tetragonal WPtCu [P4/nmm] by DFT (LDA) => unit cell volume 82.60 Å³, number of atoms in the cell 6, volume per atom 13.77 Å³
cubic BaLu₂O₄ [Fd-3m] by DFT-PBEsol => unit cell volume 925.0 Å³, number of formula units Z 8
monoclinic C₁₃H₁₁ClN₂O₂ [P2₁] by r2SCAN+rVV10 => unit cell volume 574.2 Å³, number of atoms in the cell 58
rhombohedral In₂PSb [R3m] by HSE03 => unit cell volume (hexagonal axes) 728.0 Å³, number of formula units Z 6